LDA gives In₃Ga₂P₃As₂ in Imm2, #44 a unit cell volume of 472.8 Å³ and a number of formula units Z of 2.